Formula & Symmetry & Functional & Volume of the unit cell (Z = 1) [Å³] \\
\hline
Hg2Rh & P4/mmm, no. 123 & r²SCAN+rVV10 & 62.58 \\